Task: estimate the r²SCAN with spin–orbit coupling result for p-type conduction in Ca2HfO4 (Pbam).
Answer: thermoelectric power (TEP) at 600 K with doping of 1e+18 per cubic centimetre 763 μV/K, thermoelectric power (TEP) at 600 K with doping of 1e+19 per cubic centimetre 565 μV/K, thermoelectric power (TEP) at 600 K with doping of 1e+20 per cubic centimetre 368 μV/K and thermoelectric power (TEP) at 600 K with doping of 1e+21 per cubic centimetre 179 μV/K

Q: What does r²SCAN with spin–orbit coupling give for p-type conduction in ordered BeGe0.5Si0.5As2 (I-4) (remark: The undoped crystal's own electrons and holes change the coefficient by 10 μV/K or more up to 10¹⁸ per cm³ at 900 K, and the second set's often at heavier doping and lower temperature too. Those values hang on the gap, and on giving electrons and holes the same relaxation time. r2SCAN usually makes a gap too narrow. HSE06 gives these bands a gap of 1.15 eV)?
A: The thermoelectric power (TEP) at 600 K with doping of 1e+18 per cubic centimetre is 557 μV/K, the thermoelectric power (TEP) at 600 K with doping of 1e+19 per cubic centimetre is 362 μV/K, the thermoelectric power (TEP) at 600 K with doping of 1e+20 per cubic centimetre is 186 μV/K and the thermoelectric power (TEP) at 600 K with doping of 1e+21 per cubic centimetre is 71 μV/K.